DFT results

crystal  space group  functional  result
CsCl-type ScAu  -  r2SCAN+rVV10  cell volume V (Z = 1) 38.26 Å³; volume per atom 19.13 Å³
In2AlP3  P3m1  DFT-PBEsol  conventional cell volume 141.9 Å³; number of atoms in the cell 6
Pb2SeTe  P4/mmm  DFT-HSE06  cell volume 128.3 Å³; number of atoms in the cell 4; volume per atom 32.08 Å³
HgIn2PbCl4  #12  DFT-HSE06  cell volume V (Z = 2) 517.4 Å³
BaSrAgSb  F-43m  DFT-HSE06  volume of the conventional unit cell 544.9 Å³; number of formula units Z 4
Cu2Mo2O5  P21/c  DFT-r2SCAN  cell volume V (Z = 8) 822.2 Å³
Ca6AsP2N  #14  DFT-r2SCAN  unit-cell volume 493.4 Å³; number of formula units Z 2
HfZrSnS6  P3m1  DFT-PBE  unit-cell volume 196.4 Å³; number of formula units Z 1
hR24-tungsten triboride  -  SevenNet-0 (machine-learned potential)  conventional cell volume (hexagonal axes) 224.2 Å³; number of formula units Z 6
ordered BiI0.75Br0.25  #8  r2SCAN+D3(BJ)  unit-cell volume (16 atoms) 637.4 Å³; volume per atom 39.84 Å³
MgIr2Si  #225  BEEF-vdW  unit cell volume 220.8 Å³; number of formula units Z 4
zinc hexafluorozirconate  #148  DFT-HSE06  unit-cell volume (hexagonal axes, 24 atoms) 394.7 Å³